First-principles data

GdCo3B2 [P6/mmm] by r2SCAN meta-GGA -> energy above the convex hull 36 meV atom⁻¹, cohesive energy (E_coh) 5.47 eV/atom, DOS at EF 0.34 per eV per atom, band value of the electronic specific heat coefficient 4.86 mJ/(mol K²), crystal density 9.06 g cm⁻³